Q: What does r2SCAN give for tetragonal YRu2P2 (P4/nmm)?
A: The unit-cell volume (10 atoms) is 158.1 Å³.

Task: estimate the PET-OMat-S (machine-learned potential) result for SrPtIn (P213).
Answer: unit cell volume (Z = 4) 355.0 Å³ and volume per atom 29.58 Å³